DFT results

CaAgSi3 (No. 107) by r2SCAN+SOC → conventional cell volume (10 atoms) 187.0 Å³
Pt3Cd2 (No. 83) by r2SCAN → unit cell volume 166.4 Å³, number of atoms in the cell 10
Ta2VC2Si (I4mm) by PBEsol → cell volume 156.1 Å³, number of formula units Z 2, volume per atom 13.01 Å³
NaAuF2 (No. 166) by r2SCAN → volume of the unit cell (hexagonal axes, Z = 3) 179.3 Å³, volume per atom 14.94 Å³
CuZnO2 (No. 51) by PET-MAD-S 1.6 (machine-learned potential) (remark: doubtful: it relaxed to a cell whose proportions differ from the given one's by over 8%) → unit-cell volume 96.27 Å³, number of formula units Z 2
La3AuIn2 (No. 123) by r2SCAN → unit cell volume 177.3 Å³, number of formula units Z 1
InAuO (Cmme) by MACE-MPA-0 (machine-learned potential) → unit cell volume (Z = 4) 258.8 Å³
Fe2Pd3Ni3 (No. 47) by r2SCAN → conventional cell volume 101.5 Å³, number of formula units Z 1
TaZr2TiN4 (Pmm2) by r2SCAN → volume of the conventional unit cell 88.48 Å³, number of atoms in the cell 8
CaMgCl4 (No. 123) by PET-MAD-S 1.6 (machine-learned potential) → unit cell volume 138.5 Å³, number of formula units Z 1
Na2NiCrF7 (Imma) by SevenNet-l3i5+D3(BJ) (machine-learned potential) → unit cell volume 558.0 Å³, number of atoms in the cell 44
cubic BaZrO3 (Pm-3m) by r2SCAN → volume of the unit cell 74.36 Å³, number of atoms in the cell 5, volume per atom 14.87 Å³
Ni3Bi2S2 (No. 51) by r2SCAN → conventional cell volume (Z = 2) 260.7 Å³
Ni3Al5 (No. 12) by r2SCAN → conventional cell volume (Z = 2) 206.8 Å³
Zr4C2PO (R-3m) by SG4 → volume of the conventional unit cell (hexagonal axes, 24 atoms) 329.7 Å³
β-zinc molybdate by PBEsol → conventional cell volume (Z = 2) 129.7 Å³
Sc4Ir2In (No. 12) by r2SCAN → cell volume 280.3 Å³, number of atoms in the cell 14, volume per atom 20.02 Å³
TiMnGe (No. 46) by PBE → unit cell volume 515.2 Å³, number of formula units Z 12, volume per atom 14.31 Å³
Pb6LaO7Br (No. 63) by r2SCAN+rVV10 → cell volume V (60 atoms) 1250 Å³, volume per atom 20.83 Å³
sodium nitrite (NaNO2) (No. 44) by r2SCAN → conventional cell volume 102.4 Å³, number of atoms in the cell 8
Cd2ZnSeTe2 (No. 119) by HSE06 → unit cell volume 372.6 Å³, number of atoms in the cell 12
Ba2Mn3As4 (I222) by PBE → volume of the conventional unit cell (36 atoms) 862.6 Å³
InGaNAs (Pmm2) by MACE-MPA-0 (machine-learned potential) (remark: doubtful: it relaxed to a cell whose proportions differ from the given one's by over 8%) → cell volume (Z = 1) 75.99 Å³
PbFBr (No. 129) by PBEsol → unit cell volume (6 atoms) 129.9 Å³